Computed values

Task: estimate the LDA result for CoNi7 intermetallic [P-6m2].
Answer: heat of formation 0.02 eV per atom

Q: What does r2SCAN give for the (10-1) facet of double perovskite LiLa2SbO6 (top layer O, then O)?
A: The specific surface energy is 1.27 J m⁻².